{"formula": "Bi(CO3)F", "sg": "Fdd2", "xc": "a learned potential", "MLIP-relaxed energy of the most stable alternative polymorph from a structure search relative to the MLIP-relaxed crystal [meV atom⁻¹]": -108}